Computed values

compound  space group  case  method  remark  result  lab value
Ca2HfTaN4  P2/m  -  DFT (r2SCAN)  -  states at the Fermi level 0.19 per eV per atom  -
silver aluminum sulfide (AgAlS2)  P3m1  -2.4% biaxial strain in the (11-20) plane  PBEsol on HSE06 bands with spin–orbit coupling  -  electron mobility at 300 K (mean over directions) 52.72 cm²/(V s); electron mobility at 300 K (in the strained plane, on average) 35.66 cm²/(V s); electron mobility at 300 K (normal to the strained plane) 86.83 cm²/(V s)  -
PbTlSbBr6  P-31c  -  hybrid DFT (HSE06)  -  computed band gap 2.7 eV  -
Zr3NiAu2Al3  P-62m  -  DFT (r2SCAN)  -  field gradient Vzz (Zr) 6.08 ×10²¹ V/m²; field gradient's asymmetry (Zr) 0.98; quadrupole coupling size (Zr) 25.9 MHz; highest NQR line (Zr) 6.86 MHz; field gradient Vzz (Ni) -1.87 ×10²¹ V/m²; field gradient's asymmetry (Ni) 0.00  -
PaInGe2O8  I-4m2  -  DFT (r2SCAN)  -  mean electron effective mass 4.10 electron masses  -
strontium orthosilicate (Sr2SiO4)  P21/m  -  hybrid DFT (HSE06)  -  computed least direct gap 6.23 eV; computed band gap with spin-orbit coupling 6.21 eV  -
barium carbonate (BaCO3)  R3m  -  HSE06, of the electrons alone, at long wavelengths  -  birefringence 0.169; refractive index 1.628  BaCO3 (Pnma): refractive index 1.6 (pigment); BaCO3 (witherite, Pnma): size of the birefringence 0.148 (at 589 nm, gamma minus alpha)
CoNaRbO3  C2/c  -  r²SCAN+U  -  hole mass (along c) 4.4 m_e; hole mass (along b) 17 m_e; hole mass (normal to the bc plane) 30 m_e  -
Au2GeS3  Cmc21  -  r²SCAN+rVV10  -  electron mass within layers 0.49 m_e; electron density of states mass 0.73 m_e; effective density of conduction states at 300 K 1.6e+19 per cm³; distance to the next conduction band 0.67 eV; hole mass 0.64 m_e; hole mass within layers 0.62 m_e  -
Fe2MnSi  P42/mmc  -  DFT-PBEsol  -  formation energy -0.3 eV per atom  -
PbBi6O20P4  P-1  -  DFT (r2SCAN)  -  elastic constant (C45) 6.3 GPa; elastic constant (C46) 3.2 GPa; elastic constant (C56) 6.6 GPa  -
ordered Mg0.8Zn0.2Se  I4/m  -  WC  -  lowest optical phonon at the zone centre (negative if imaginary) 41.58 cm⁻¹  -
Pt2Ni5Co  C2/m  -  DFT (r2SCAN)  -  nearest neighbours (Ni–Ni) 2.45 Å; nearest neighbours (Ni–Pt) 2.52 Å; nearest neighbours (Co–Ni) 2.53 Å  -
IrRhRuNi  R3m  -  r²SCAN with spin–orbit coupling  -  orbital moments (spins along c, Ni) 0.054 μB; orbital moments (spins along a, Ru) -0.002 μB  -
HgLaCsCl6  P-31c  -  r²SCAN+rVV10  -  volume 36 Å³ per atom  -
Mn(OH)Cl  Pnma  -  r²SCAN+U+rVV10  -  volume 14 Å³ per atom  -
Ba3MgSb2O9  P-3m1  -  r²SCAN shifted to the HSE06 gap  -  computed onset above band gap 0.49 eV; onset of direct absorption at 10 per μm 4.67 eV; direct absorption at 589 nm 0.00 per μm; efficiency of an ideal solar cell 0.5 μm thick by direct absorption 6.4 %  -
RbPuO6Se  P1  -  DFT (r2SCAN)  -  site moments (Pu) 0.97 μB  -
cubic magnesium peroxide  -  at 300 K  DFT (r2SCAN)  -  median free path (heat carriers) 35 nm; median speed (heat carriers) 4.6 km/s; median lifetime (heat carriers) 8.5 ps  -
CsOH  Pnma  K on Cs's site, in the growth that favours it most  r²SCAN with HSE06 band edges  -  formation energy with Fermi level in mid gap 0.23 eV  -
InBiTeS2  P21/m  point defect Sn_Bi  r²SCAN+rVV10 with HSE06 band edges  further charges may be stable  zero phonon line (electron capture at charge 0) 0.93 eV; relaxation energy (electron capture at charge 0) 0.31 eV; mean phonon energy (electron capture at charge 0) 21 meV; lower bound on the Huang Rhys factor (electron capture at charge 0) 14.6; classical barrier to nonradiative capture (electron capture at charge 0) 0.32 eV; emission peak if radiative (electron capture at charge 0) 0.62 eV  -
Zn4Au4Y3  Immm  -  DFT (r2SCAN)  -  electrons per atom (filled shells, Y 4d) 2.3; band centre from the Fermi level (filled shells, Y 4d) -2.52 eV; electrons per atom (filled shells, Au 5d) 9.7; band centre from the Fermi level (filled shells, Au 5d) -5.06 eV; electrons per atom (filled shells, Zn 3d) 10; band centre from the Fermi level (filled shells, Zn 3d) -7.49 eV  -
Sr3SnN  Cmmm  -  r²SCAN+rVV10  -  electrons per atom (filled shells, Sn 5s) 1.7; band centre from the Fermi level (filled shells, Sn 5s) -6.90 eV; electrons per atom (filled shells, Sn 5p) 3.9; band centre from the Fermi level (filled shells, Sn 5p) -1.49 eV; electrons per atom (filled shells, N 2p) 4.8; band centre from the Fermi level (filled shells, N 2p) -1.61 eV  -
C8H7N3  P21/c  -  r²SCAN+rVV10  -  energy above hull 224 meV/atom; cohesive energy 5.10 eV/atom; density 1.46 g/cm³  -